## AgMnS2 (No. 194)
DFT-HSE06 results
remark: other calculations of this phase find no net moment
total spin moment: 2.0 μB/formula unit

## BaPtH6 (No. 166)
r2SCAN+rVV10 results
magnetic moment per formula unit: 0.00 μB

## TlCuHg2F8 (No. 2)
DFT-r2SCAN results
magnetic moment: 0.00 μB/formula unit

## RbKAuAs (Pbcm)
r2SCAN+rVV10 results
total spin moment: 0.00 μB per formula unit

## FeCu4S5 (No. 82)
DFT-r2SCAN results
remark: doubtful
magnetic moment: 2.23 μB/formula unit

## HfTaO3N (P21)
DFT-r2SCAN results
net magnetic moment: 0.00 μB/formula unit

## LiGaO2 (No. 92)
DFT-PBEsol results
magnetic moment: 0.00 μB per formula unit

## ZrCoC (No. 189)
HSE12s results
remark: other calculations of this phase find no net moment
magnetic moment per formula unit: 1.63 μB

## Hf2ZrN4 (No. 63)
DFT-HSE06 results
net moment: 0.00 μB/formula unit

## CsNa4LiLu8Y2O18 (C2/m)
DFT-r2SCAN results
magnetic moment: 0.00 μB/formula unit

## Ba2LuTaO6 (Fm-3m)
DFT-r2SCAN results
total magnetic moment per formula unit: 0.00 μB

## LiCa2ScSe4 (No. 65)
r2SCAN+rVV10 results
net moment: 0.00 μB/formula unit